Crystal  Space group  Functional  Result
Y6C3TeS2  C2/m, #12  r²SCAN  ΔE_hull 42 meV/atom; E_coh 5.99 eV/atom; density of states at the Fermi level 0.016 per eV per atom; bare Sommerfeld coefficient 0.5 mJ/(mol K²); ρ_calc 5.20 g cm⁻³; DFT+SOC formation energy -1.347 eV/atom
Ti2Au2C  R-3m  PBEsol+DMFT  coefficient of the T-linear term in the electronic heat capacity 4.215 mJ/(mol K²)